{"formula": "sodium hexanitritoiridate(III)", "sg": "R-3m", "xc": "DFT (r2SCAN)", "electronic permittivity": 2.84, "ionic permittivity": 2.26, "refractive index": 1.68, "birefringence": 0.121, "reflectance below the gap": 0.065, "electronic polarisability [Å³ per formula unit]": 24.3}
{"formula": "Ag3PSe4", "sg": "I-42m", "case": "conduction electrons", "xc": "r²SCAN+SOC", "remark": "The undoped crystal's own electrons and holes change the coefficient by 10 μV/K or more up to 10¹⁸ per cm³ at 900 K, and the second set's often at heavier doping and lower temperature too. Those values hang on the gap, and on giving electrons and holes the same relaxation time. r2SCAN usually makes a gap too narrow. HSE06 gives these bands a gap of 1.29 eV", "Seebeck coefficient at 900 K (doping 1e+18 per cm³) [μV/K]": -269, "Seebeck coefficient at 900 K (doping 1e+19 per cm³) [μV/K]": -206, "Seebeck coefficient at 900 K (doping 1e+20 per cm³) [μV/K]": -108}